Simulation summary

Compound & Space group & Theory & Result \\
\hline
BaZrSi3O9 & P-6c2 & r2SCAN & calculated least direct gap 5.41 eV \\
Cu$_{3}$Fe(PO$_{4}$)$_{4}$ & Pm & HSE06 & calculated least direct gap 1.20 eV \\
Cm$_{2}$O$_{2}$Se & P$\bar{3}$m1 & HSE06 & calculated least direct gap 2.99 eV; calculated band gap with spin-orbit coupling 2.76 eV \\
Cm$_{3}$Re$_{2}$O$_{10}$ & C2/m & HSE06 & calculated least direct gap 1.36 eV \\